Hf2SnN MAX phase in #194 / r²SCAN / ab-plane electron-phonon resistivity at 300 K 14.10 μΩ·cm / c-axis electron-phonon resistivity at 300 K 41.14 μΩ·cm / electron-phonon interaction constant lambda 0.529 / electron mean free path λ (300 K) 6.857 nm
Sr2Si3Al in #187 / GGA-PBEsol / ab-plane electron-phonon resistivity at 300 K 28.66 μΩ·cm / c-axis electron-phonon resistivity at 300 K 100.4 μΩ·cm / electron-phonon interaction constant lambda 0.724 / electron mean free path λ (300 K) 4.529 nm
LaRuGa5 in #123 / r²SCAN / ab-plane electron-phonon resistivity at 300 K 27.58 μΩ·cm / c-axis electron-phonon resistivity at 300 K 31.34 μΩ·cm / electron-phonon interaction constant lambda 0.549 / electron mean free path λ (300 K) 5.828 nm